Simulation summary

r2SCAN+rVV10 predicts that ZnAu2F8 (C2/m) has a mean distance from the Zn site to its 6 nearest neighbours of 2.035 Å.